Calculated properties

| formula | symmetry | method | resistivity times mean free path [10⁻¹⁶ Ω m²] | resistivity times mean free path, along the best axis [10⁻¹⁶ Ω m²] | resistivity times mean free path, along the worst axis [10⁻¹⁶ Ω m²] | spin polarisation of the current, negative for the minority spin [%] |
|---|---|---|---|---|---|---|
| Sr3LaTi4N8 | Pmm2 | r2SCAN | 51.1 | 31.7 | 83.7 | 0.00 |
| Nb3Zn3N | Fd-3m | r2SCAN | 22.7 | 22.7 | 22.7 | 0.00 |